Computed values

We ran r²SCAN on MgCdGe2P4 in I-4 and found that its percentage change in lattice constant a for a volume change of 1% is 0.30 and its percent change in lattice parameter c per 1% change in volume is 0.40.

When α2-trititanium aluminide is calculated with r²SCAN, the percentage change in lattice constant a for a volume change of 1% is 0.35 and the percent change in lattice parameter c per 1% change in volume is 0.30.

We ran r²SCAN on Na3B20 in Cmmm and found that its percentage change in lattice constant a for a volume change of 1% is 0.29, its axial strain ε_b (%) at a volume strain of 1% is 0.32 and its percent change in lattice parameter c per 1% change in volume is 0.39.

When CuLaBaTeSe₂ in Cmcm is calculated with r2SCAN+rVV10, the percentage change in lattice constant a for a volume change of 1% is 0.19, the axial strain ε_b (%) at a volume strain of 1% is 0.51 and the percent change in lattice parameter c per 1% change in volume is 0.30.

When post-perovskite calcium stannate is calculated with r²SCAN, the percentage change in lattice constant a for a volume change of 1% is 0.30, the axial strain ε_b (%) at a volume strain of 1% is 0.42 and the percent change in lattice parameter c per 1% change in volume is 0.28.

When GaPtTi in P6₃/mmc is calculated with r²SCAN, the percentage change in lattice constant a for a volume change of 1% is 0.18 and the percent change in lattice parameter c per 1% change in volume is 0.64.

When Ti₂O₃ (titanium(III) oxide) in P1̄ is calculated with r2SCAN+U, the percentage change in lattice constant a for a volume change of 1% is 0.06, the axial strain ε_b (%) at a volume strain of 1% is 0.27 and the percent change in lattice parameter c per 1% change in volume is 0.47.

We ran r²SCAN on D022 tantalum trialuminide and found that its percentage change in lattice constant a for a volume change of 1% is 0.33 and its percent change in lattice parameter c per 1% change in volume is 0.34.